Simulation summary

sillimanite (Al₂SiO₅) (Pnma), (001)-oriented surface, AlSiO₂-terminated, with 2 O beneath, from the bulk band edges / r2SCAN / surface ionization energy: 8.85 eV
Ba₂Lu(BO₃)₂Cl (P2₁/m) / r2SCAN / dNN(B–O): 1.35 angstrom / dNN(Lu–O): 2.21 angstrom / dNN(Ba–O): 2.63 angstrom / dNN(Ba–Cl): 3.16 angstrom
Rb₂Cu₆SnGe (R3m) / revTPSS / average DOS within approximately ±0.2 eV of the Fermi level: 0.289 states/eV per atom
BaTeO₄ (barium tellurate) (P2₁/c) / r2SCAN / dNN(Te–O): 1.85 angstrom / dNN(Ba–O): 2.62 angstrom
Hf4SnC2As (P-6m2), neutral Sn interstitial, 32-atom cell, from the pure elements / SevenNet-0 (machine-learned potential) / ΔEf: 3.86 eV
AgCoScF₆ (P-31c) / r2SCAN+U / modulus of rigidity (G): 15.3 GPa / Young's modulus (Y): 41.7 GPa / Poisson's ratio (μ): 0.37 / crystal density: 4.18 g/cm^3 / bulk modulus under hydrostatic loading: 42.7 GPa / universal anisotropy: 1.4
amorphous HfAl2O5, Zr on Hf's site, mean over sites / HSE06 (remark: this method failed its lab check; a learned potential made the glass) / acceptor ionization energy (0/1−): 5.30 eV / charge-state transition level (0/1−) under the CBM: 0.43 eV
tetragonal indium sulfide, self-trapped electron polaron / r2SCAN (remark: no self-trapped carrier was found) / EST: 0.00 eV
Rb₃Pa₂S₅Br₂ (I4/mmm) / r2SCAN+rVV10 / dNN(Pa–S): 2.62 angstrom / dNN(Pa–Br): 2.93 angstrom / dNN(Rb–Br): 3.42 angstrom / dNN(Rb–S): 3.47 angstrom
Sr₂BiHfO₆ (P2₁/c) / r2SCAN / magnetization: 0.025 T / spin polarization at the Fermi level: 9 %
3R-silver indium oxide, fluorine replacing oxygen, in equilibrium with the phases into which the crystal would decompose / r2SCAN with HSE06 band edges (remark: further charges may be stable) / defect formation energy at the valence band maximum (q = +1): -0.18 eV / defect formation energy at the valence band maximum (q = 0): 1.37 eV
FeB2O4 (P-1) / r2SCAN+U (remark: without LO-TO splitting) / top zone-centre optical mode: 1126 cm^-1